Formula & Space group & System & Method & Remark & Result \\
\hline
LaZn2Al5 & Immm & - & r2SCAN & - & ε″ (interband, 3 eV) 19; ε″ (interband, 5 eV) 5.1 \\
C5H5Ag2Cl2NS & P21/c & - & r2SCAN+rVV10 & - & ΔE_hull 170 meV/atom; cohesion energy 4.40 eV/atom; volumetric mass density 3.23 g/cm3 \\
SrAu2Zn5 & Immm & - & r2SCAN & - & average volume per atom 19.0 Å3/atom \\
Li2SnF6(101) surface & P42/mnm & outermost layer F, subsurface Li & r2SCAN & - & outward relaxation of surface F atoms relative to the slab center -0.01 Å \\
BaGeSe3 & C2/m & - & r2SCAN+rVV10 & - & electron occupation of the 5p subshell per barium atom 6.0; centre of gravity of the occupied Ba 5p states with respect to the top of the valence band -12.70 eV; electron occupation of the 4s subshell per germanium atom 1.3; centre of gravity of the occupied Ge 4s states with respect to the top of the valence band -9.56 eV; electron occupation of the 4p subshell per germanium atom 2.3; electron occupation of the 4p subshell per selenium atom 4.8 \\
BiCuPtS3 & P212121 & Bi on Pt's site, in the growth that favours it most & r2SCAN with HSE06 band edges & - & formation energy at the VBM for charge state -1 2.06 eV \\
Ru5AuAl6 & Immm & - & r2SCAN & - & elastic constant C11 378 GPa; elastic constant C12 124 GPa; elastic constant C13 131 GPa; elastic constant C22 352 GPa; elastic constant C23 138 GPa; elastic constant C33 369 GPa \\
HfNi4Zn & F-43m & - & r2SCAN & - & average volume per atom 12.4 Å3/atom \\
a-Hf0.75Si0.17La0.08Ox & - & - & r2SCAN & a learned potential made the glass & ε(0) 16.041 \\
La2CuS4 & P21/m & - & r2SCAN & - & electric field gradient V_zz at Cu 4.48 ×10²¹ V/m²; asymmetry parameter η of the Cu EFG tensor 0.88; unsigned quadrupole coupling constant (QCC) of Cu 23.9 MHz; highest-frequency Cu NQR line 13.4 MHz \\
AgGaGeO4 & I-4 & - & r2SCAN & - & ab-plane hole mass 3.2 mₑ; c-axis hole mass m_h,c 12 mₑ \\
ordered NbTe1.25S0.75 & Cm & - & HSE06 & - & calculated band gap 0.00 eV \\